Computed values

## Sr2Pd4GaAs3 [P-4m2]
DFT-r2SCAN results
Pd 4d orbital occupancy per atom: 9.3
normalized first moment of the occupied Pd 4d projected density of states about EF: -3.37 eV
Ga 4s orbital occupancy per atom: 1.4
normalized first moment of the occupied Ga 4s projected density of states about EF: -6.33 eV
Ga 4p orbital occupancy per atom: 2.1
normalized first moment of the occupied Ga 4p projected density of states about EF: -2.99 eV

## TaZnO3F [P-1]
DFT-r2SCAN results
mean Bader charge on zinc atoms: 1.43 e
mean Bader charge on tantalum atoms: 3.01 e
mean Bader charge on oxygen atoms: -1.22 e
mean Bader charge on fluorine atoms: -0.78 e